{"formula": "argutite (GeO2)", "xc": "DFT-LDA", "volume of the conventional unit cell [Å³]": 56.37, "number of atoms in the cell": 6}
{"formula": "rhombohedral GaSeTeTl", "sg": "R3m", "xc": "DFT-LDA", "volume of the conventional unit cell (hexagonal axes, 24 atoms) [Å³]": 700.0}
{"formula": "zinc-blende ILi", "xc": "HSE06 hybrid DFT", "volume of the conventional unit cell (Z = 4) [Å³]": 262.1}
{"formula": "cubic Mg2Pd", "sg": "Fd-3m", "xc": "r2SCAN meta-GGA", "volume of the conventional unit cell [Å³]": 1728, "number of formula units Z": 32}
{"formula": "monoclinic MnPSe4", "sg": "C2/m", "xc": "rev-vdW-DF2", "volume of the conventional unit cell [Å³]": 250.7, "number of formula units Z": 2}
{"formula": "Li4Fe3O8", "sg": "P1", "xc": "r²SCAN+U", "volume of the conventional unit cell [Å³]": 135.4, "number of formula units Z": 1}
{"formula": "triclinic O16TiZr7", "sg": "P1", "xc": "r2SCAN meta-GGA", "volume of the conventional unit cell [Å³]": 272.6, "number of formula units Z": 1}
{"formula": "monoclinic Fe3Se4", "sg": "C2/m", "xc": "r2SCAN meta-GGA", "volume of the conventional unit cell [Å³]": 287.8, "number of atoms in the cell": 14}
{"formula": "zinc-blende CSn", "sg": "F-43m", "xc": "DFT (PBEsol)", "volume of the conventional unit cell [Å³]": 127.1, "number of formula units Z": 4}
{"formula": "cubic BrF3Na4", "sg": "Pm-3m", "xc": "r2SCAN meta-GGA", "volume of the conventional unit cell (Z = 1) [Å³]": 133.5, "volume per atom [Å³]": 16.68}
{"formula": "orthorhombic Ba2O9SrZr3", "sg": "Cmm2", "xc": "vdW-DF-C09", "remark": "doubtful", "volume of the conventional unit cell (Z = 2) [Å³]": 437.0}
{"formula": "hexagonal AgAuK2Se2", "sg": "P-6m2", "xc": "r2SCAN meta-GGA", "volume of the conventional unit cell [Å³]": 163.6, "number of atoms in the cell": 6}